Simulation summary

| Compound | Symmetry | System | Functional | Remark | Result | experiment |
|---|---|---|---|---|---|---|
| PtCu | Pm-3m | - | GW (G₀W₀@PBEsol) | - | calculated bandgap 0.0 eV | - |
| orthorhombic Ba3ScP3 (barium scandium phosphide) | Pnma, orthorhombic | - | r2SCAN+rVV10 | - | average volume per atom 32 Å3/atom | - |
| tetragonal ordered Mg0.25Cd0.75Te | I-42m, tetragonal | biaxially strained by -0.75% in the (110) plane | PBEsol | - | orientationally averaged effective hole mass (harmonic average) 0.223 m₀; E_strain 0.867 meV per atom; avg. in-plane stress (+ = tension) -0.468 GPa | - |
| I41md NbAs(001) on Pm-3m LaCd(100) | - | - | r2SCAN+rVV10 | - | shortest interfacial contact distance 2.70 Å; contact potential difference (CPD) -0.155 eV | - |
| triclinic Mn2O5P | P-1, triclinic | - | HSE06 | - | calculated bandgap 1.8 eV | - |
| rhombohedral intermetallic YNi4GaAl2 | R-3m, rhombohedral | (10-10) surface plane, 4.6 Å thick | r2SCAN | - | density of states within about 0.2 eV of the Fermi energy 0.604 states/eV per atom | - |
| monoclinic Y2MgVO6 (yttrium magnesium vanadium oxide) | P21/c, monoclinic | (010) surface plane, terminated by 2 O over Y, from the bulk band edges | r2SCAN+U | - | surface ionisation energy 5.4 eV | - |
| orthorhombic Co2Mn3O8 (cobalt manganese oxide) | Pmn21, orthorhombic | - | r2SCAN+U | - | E_hull 0.0 meV per atom; mass per unit volume 5.18 g/cm3 | density 5.13 g/cm³ (orthorhombic) |
| tetragonal Y2Mn3RuSi4 (yttrium manganese ruthenium silicide) | P-4m2, tetragonal | - | PBEsol | - | lowest zone-center optical phonon frequency (negative if imaginary) 117.6 cm⁻¹ | - |
| amorphous Co75B14Fe11 | - | - | r2SCAN | a learned potential made the glass | mass density ρ_m 8.385 g/cm3; average coordination number Z 12.34; bond length (mean) 2.444 Å; per-atom formation energy 0.048 eV per atom | - |
| monoclinic Sr5Ag2F12 (strontium silver fluoride) | C2/m, monoclinic | - | r2SCAN | - | m*_DOS (electrons) 0.70 m₀; CB effective density of states at 300 K 1.5e+19 per cm³; energy separation between the two lowest conduction bands 2.23 eV; effective mass (holes) 22 m₀; hole DOS effective mass 14 m₀; effective density of states at the valence band edge at 300 K 1.4e+21 per cm³ | - |
| SrPd4Sn4 | I4/m | - | r2SCAN | - | ΔH_f -0.5 eV per atom | - |
| tetragonal Ca2MgPd4P3 (calcium magnesium palladium phosphide) | P-4m2, tetragonal | - | r2SCAN | metallic, and in good metals electrons carry most of the heat | B/G ratio 3.03; compressional wave velocity 5.08 km/s; transverse acoustic velocity 2.43 km/s; Debye velocity 2.74 km/s; T_D 313 K; minimum lattice thermal conductivity κ_min 0.82 W m-1 K-1 | - |
| tetragonal intermetallic Ba2Mg4Ga3Al | P-4m2, tetragonal | - | r2SCAN | - | Ba 5d partial density of states at the Fermi level per eV per Ba atom 0.76; Ga 4s partial density of states at the Fermi level per eV per Ga atom 0.035; Ga 4p partial density of states at the Fermi level per eV per Ga atom 0.94; Al 3p partial density of states at the Fermi level per eV per Al atom 0.62 | - |
| amorphous Hf0.64La0.36O1.149N0.447 | - | - | r2SCAN+rVV10 | a learned potential made the glass | mean Z*_Hf 4.62 e; mean Z*_La 4.25 e; mean Z*_N -3.21 e; mean Z*_O -2.66 e | - |
| tetragonal Hf5TaSi4 (hafnium tantalum silicide) | P4/m, tetragonal | - | r2SCAN | - | colour parameter L* 75; CIE 1976 a* coordinate 0.00; color parameter b* 4; C* 4 | - |
| rhombohedral As2SSe2 | R-3m, rhombohedral | +2.4% strain along the [11-20] axis, no transverse cell relaxation | HSE06+D3 | - | calculated bandgap 0.8 eV | unstrained As2SSe2 (amorphous): optical gap 1.62 eV (298 K, glass; edge at 15% transmission, 0.178 cm thick (absorption about 8 cm-1), optical transmission) |
| cadmium(0001)/Mg-terminated potassium magnesium fluoride (001) (cubic perovskite type) stack | - | - | r2SCAN+rVV10 | this method failed a lab check: a work of adhesion's change between two substrates | work of separation (WoS) 0.37 J/m^2; effective work of adhesion min(W_sep, 2γ_metal) 0.37 J/m^2; wetting angle 102 deg | - |
| Xe | Im-3m | at 1 GPa | G0W0+BSE | - | binding energy E_b of the lowest-energy direct exciton 1.008 eV; optical gap (lowest bright exciton) 8.510 eV; strong optical absorption onset E_onset at 10 μm⁻¹ 8.259 eV; R at 589 nm 5.383 %; real part of the complex refractive index at 589 nm 1.604; real part of the complex refractive index at 193 nm 1.866 | Xe (solid, Fm-3m) at ambient pressure: exciton binding energy 1 eV (Frenkel exciton, gap minus lowest exciton energy), refractive index 1.443 (at 546.1 nm, solid at the triple point) |
| trigonal lanthanum oxide (0001) grown on fcc copper(111) | - | - | r2SCAN+rVV10 | this method missed its lab check | static relative permittivity of the film normal to the interface 25.1 | - |
| trigonal intermetallic BaLaCu2Sn2 | P-3m1, trigonal | - | PBEsol+SOC | - | density of states within about 0.2 eV of the Fermi energy 0.451 states/eV per atom | - |
| tetragonal intermetallic YIrGa5 | P4/mmm, tetragonal | - | r2SCAN | - | real part of the dielectric constant at a wavelength of 633 nm 0.80; optical dielectric constant (imaginary part, 633 nm) 22 | - |
| Cu2SnCl6 | R-3 | sheet, 2 layers | PET-OMat-S+D3(BJ) (machine-learned potential) | - | energy of cleavage 0.3 J/m^2 | - |
| CoIr2Zn | R3m | - | r2SCAN | - | V_zz at the Co nucleus -3.50 ×10²¹ V/m²; EFG asymmetry parameter η at the Co site 0.00; Co NQCC (absolute value) 35.5 MHz; Co NQR frequency ν_NQR (highest line) 7.61 MHz; V_zz at the Zn nucleus -5.86 ×10²¹ V/m²; EFG asymmetry parameter η at the Zn site 0.00 | - |